{"compound": "amorphous Fe86P14", "method": "DFT (r2SCAN)", "remark": "a learned potential made the glass; some cells are partly ordered", "harmonic heat capacity (500 K) [J/(g K)]": 0.460, "harmonic heat capacity (600 K) [J/(g K)]": 0.465}
{"compound": "HfNb2Mo", "space_group": "Immm", "method": "r2SCAN+rVV10, from the optical spectrum", "plasma energy of the free electrons [eV]": 6.09}
{"compound": "BaSr2ZnO4", "space_group": "Cmcm", "method": "DFT (r2SCAN)", "elastic constant (C44) [GPa]": 36.0, "elastic constant (C55) [GPa]": 48.2, "elastic constant (C66) [GPa]": 47.0}
{"compound": "TmAuSn", "space_group": "F-43m", "system": "electrons as charge carriers", "method": "r2SCAN+SOC", "remark": "The undoped crystal's own electrons and holes change the coefficient by 10 μV/K or more up to 10²⁰ per cm³ at 300 K, up to 10²⁰ at 600 K and up to 10²⁰ at 900 K, and the second set's often at heavier doping and lower temperature too. Those values hang on the overlap, and on giving electrons and holes the same relaxation time. r2SCAN can close a real gap. In the DFT code and without spin-orbit coupling, HSE06 gives these bands a gap of 0.19 eV", "Seebeck coefficient at 300 K (doping 1e+18 per cm³) [μV/K]": -37, "Seebeck coefficient at 300 K (doping 1e+19 per cm³) [μV/K]": -45, "Seebeck coefficient at 300 K (doping 1e+20 per cm³) [μV/K]": -88, "Seebeck coefficient at 300 K (doping 1e+21 per cm³) [μV/K]": -35}